Simulation summary

## tetragonal CaAuGa₆ (P4/mmm, #123), +3% biaxial strain in the (001) plane
DFT-PBEsol results
remark: doubtful: the k-mesh, or the interpolation on it, may be too coarse
DOS near EF (about ±0.2 eV): 0.313 states/eV per atom

## orthorhombic RbSr₄(BO₃)₃ (Ama2, #40), at 600 K
DFT-r2SCAN results
grain-interior phonon thermal conductivity parallel to a at 100 nm grain size: 0.83 W m-1 K-1
lattice contribution to the thermal conductivity along b within one grain of size 100 nm: 0.78 W m-1 K-1
lattice thermal conductivity along the c axis within a single 100 nm grain: 0.98 W m-1 K-1

## 4H-SiC, -0.5% biaxial strain in the (10-10) plane
DFT-r2SCAN results
lowest ω_opt(Γ) (< 0 if imaginary): 199.9 1/cm
directionally averaged lattice thermal conductivity κL at 300 K: 424.9 W m-1 K-1
lattice thermal conductivity perpendicular to the c axis at 300 K: 453.7 W m-1 K-1
c-axis lattice thermal conductivity at 300 K: 367.3 W m-1 K-1
mean κ_lat of the monoisotopic crystal at T = 300 K: 480.9 W m-1 K-1
experimental value: SiC (4H, P63mc): thermal conductivity = 4.8 W/(cm K), or 480 W/(m K) (single crystal, 5e+15 carriers per cm³, in the basal plane, 298 K, n-type, steady-state temperature difference); unstrained SiC (4H, P63mc): thermal conductivity = 5 W/(cm K), thermal conductivity = 324 W/(m K) (single crystal, along c, 300 K, semi-insulating)

## CoPt (001)/InP (100) interface
r2SCAN+rVV10 results
shortest interatomic distance across the interface: 2.31 Å
dipole potential step across the interface: -0.72 eV